Mg2SiS4 in Fd-3m by HSE06 => theoretical VBM–CBM gap 2.23 eV
SrTa2Cl12 in P-4, No. 81 by HSE06 => theoretical VBM–CBM gap 4.06 eV
CdIn2SiP4 in I-42m, No. 121 by DD-RSH-CAM with spin-orbit coupling => theoretical VBM–CBM gap 2.08 eV
Tl2Ca2O3 in R-3m by HSE06 => theoretical VBM–CBM gap 2.59 eV
Sc2Co2N3Cl3 in P-6m2, No. 187 by HSEsol (remark: not the ground state) => theoretical VBM–CBM gap 0.00 eV
NaAuTe2 in C2/m, No. 12 by HSE06 => theoretical VBM–CBM gap 0.00 eV
RbAgCd3Te4 in Cm, No. 8 by HSE06 => theoretical VBM–CBM gap 1.41 eV
CsInMo2O8 in P-3m1, No. 164 by HSE06 => theoretical VBM–CBM gap 5.75 eV
B1 KF by GW (G0W0@LDA) => theoretical VBM–CBM gap 10.18 eV [observed: band gap = 10.8 eV (rock salt, mostly low-temperature values)]
InSnO3F in P4_2/m, No. 84 by r2SCAN => theoretical VBM–CBM gap 1.74 eV
SnSiGe2O8 in P-1, No. 2, -0.5% biaxial strain in the (001) plane by GW (G0W0@PBE) => theoretical VBM–CBM gap 4.04 eV
AuAlSe2 in I-42d, No. 122 by HSE06 => theoretical VBM–CBM gap 1.16 eV